First-principles data

crystal & space group & method & result \\
\hline
Sc$_8$C$_4$S$_2$TeSe & #44 & PBEsol & volume of the unit cell (32 atoms) 505.3 Å³; volume per atom 15.79 Å³ \\
ZnBe3Te4 & P-4m2 & r²SCAN & volume of the unit cell (8 atoms) 192.5 Å³; volume per atom 24.06 Å³ \\